* Ba3TaAs3O in Pnma, Si on As's site: r²SCAN+rVV10, against HSE06's band edges acceptor ionization energy ΔEA from the valence band edge 0.75 eV, energy separation between the deepest defect level and the nearest band edge 0.75 eV
* Sr5Sb2O2 in Ima2, P on O's site: r²SCAN+rVV10, against HSE06's band edges acceptor ionization energy ΔEA from the valence band edge 0.50 eV, energy separation between the deepest defect level and the nearest band edge 0.50 eV